Ir₇Co [Fm3̄m, No. 225] by SCAN -> total spin moment 3.25 μB per formula unit
Co₂SbO₅ [P1, No. 1] by r2SCAN+U -> total magnetic moment 0.00 μB per formula unit
Mn₄V₅P₄ [I4/m, No. 87] by r2SCAN meta-GGA -> total magnetic moment 0.00 μB/formula unit
V₄Co₃MgO₁₂ [Im3̄, No. 204] by DFT (PBEsol) (remark: another spin order may be lower) -> magnetic moment per formula unit 7.73 μB
potassium hexafluoroprotactinate(V) (KPaF₆) [P3̄1c, No. 163] by r2SCAN meta-GGA -> magnetic moment per formula unit 0.00 μB
Cu2CdHfO4 [P-3m1] by DFT (PBE) -> total magnetic moment 0.18 μB per formula unit
AlInS₂ [I4/mcm, No. 140] by HSE06 hybrid DFT -> net magnetic moment 0.00 μB/formula unit
MgSc₂ [Cmcm, No. 63] by r2SCAN meta-GGA (remark: the magnetic order is undecided) -> net moment per formula unit 1.04 μB